Ba2MgCd3Ge4 in C222, #21
functional: PET-MAD-S 1.6 (machine-learned potential)
lowest optical phonon at the zone centre (negative if imaginary): 32.49 cm⁻¹

In2Al2N3Sb in Pm, #6, (100) biaxial strain, ε = +1.5%
functional: r2SCAN
lowest optical phonon at the zone centre (negative if imaginary): 63.26 cm⁻¹

Cs2RbKF4 in P2/m
functional: r2SCAN
lowest optical phonon at the zone centre (negative if imaginary): 44.74 cm⁻¹

AgCuHgGeSe4 in I-4
functional: PET-MAD-S 1.6+D3(BJ) (machine-learned potential)
lowest optical phonon at the zone centre (negative if imaginary): 19.34 cm⁻¹

Zr4LiCu in Cmmm, #65
functional: r2SCAN
lowest optical phonon at the zone centre (negative if imaginary): 103.3 cm⁻¹

HfCo2Ag in P4/mmm, #123, constrained to the HfCo2Cu lattice
functional: PET-OMat-S (machine-learned potential)
lowest optical phonon at the zone centre (negative if imaginary): 128.3 cm⁻¹

Li2MgHgF6 in R3, #146
functional: PBEsol
lowest optical phonon at the zone centre (negative if imaginary): 96.66 cm⁻¹
mean electronic relative permittivity: 2.556
long-wavelength refractive index (mean over directions): 1.599
birefringence (extraordinary less ordinary index): -0.015

Ta5Fe in P4/mmm, +2.4% biaxial strain in the (100) plane, other dimensions held
functional: PBEsol
lowest optical phonon at the zone centre (negative if imaginary): 58.82 cm⁻¹

Sn2ClF5 in I4mm, #107
functional: HSE06
lowest optical phonon at the zone centre (negative if imaginary): -37.71 cm⁻¹

Cd4HgSTe4 in R3m, #160
functional: r2SCAN
lowest optical phonon at the zone centre (negative if imaginary): 17.96 cm⁻¹

CoNiZn2 in P4/mmm, #123
functional: HSE06
lowest optical phonon at the zone centre (negative if imaginary): 106.5 cm⁻¹

Ga6P2As3Sb in P-4m2, on the lattice of In6P2As3Sb
functional: PET-OMAD-S+D3(BJ) (machine-learned potential)
lowest optical phonon at the zone centre (negative if imaginary): 45.90 cm⁻¹